First-principles data

CdBeSiS4 [I-4] | r2SCAN+rVV10 | unit cell volume: 279.3 Å³ | number of formula units Z: 2
triclinic C16H16Cl2N4 [P-1] | r2SCAN+rVV10 | unit cell volume (Z = 2): 778.2 Å³
RbCr5Se8 [P2/m] | DFT (r2SCAN) | unit cell volume (14 atoms): 329.7 Å³ | volume per atom: 23.55 Å³
orthorhombic WO3 [P212121] | DFT (r2SCAN) | unit cell volume: 539.8 Å³ | number of atoms in the cell: 32 | volume per atom: 16.87 Å³
Sr2VSi2O8 [P4bm] | PBE+U | unit cell volume: 366.3 Å³ | number of atoms in the cell: 26 | volume per atom: 14.09 Å³
hexagonal ZnIn2GeO6 [P-6m2] | DFT (r2SCAN) | unit cell volume (10 atoms): 119.9 Å³ | volume per atom: 11.99 Å³
rhombohedral ScCl3 [R-3] | r2SCAN+rVV10 | unit cell volume (hexagonal axes, 24 atoms): 613.2 Å³ | volume per atom: 25.55 Å³
Hf2AlN [R-3m] | DFT (r2SCAN) | unit cell volume (hexagonal axes): 188.4 Å³ | number of atoms in the cell: 12
cubic Ca2Pd [Fm-3m] | DFT (PBE) | unit cell volume: 355.1 Å³ | number of atoms in the cell: 12
cubic LiMnCuGa [F-43m] | DFT (r2SCAN) | unit cell volume (16 atoms): 210.4 Å³
monoclinic TlBiO2 [C2/c] | DFT (r2SCAN) | unit cell volume: 350.9 Å³ | number of atoms in the cell: 16 | volume per atom: 21.93 Å³
monoclinic Y8CoAg2 [C2/m] | MS-B86bl | unit cell volume: 596.7 Å³ | number of atoms in the cell: 22 | volume per atom: 27.12 Å³
Heusler Ni2MnSn [Fm-3m] | DFT (PBEsol) | unit cell volume (16 atoms): 212.0 Å³ | volume per atom: 13.25 Å³
YUF6 [Fm-3m] | r2SCAN+U | unit cell volume (Z = 4): 734.4 Å³
rhombohedral VBr3 [R-3c] | r2SCAN+U+rVV10 | unit cell volume (hexagonal axes): 604.1 Å³ | number of formula units Z: 6
M-YbTaO4 | DFT (PBE) | unit cell volume: 295.0 Å³ | number of formula units Z: 4 | volume per atom: 12.29 Å³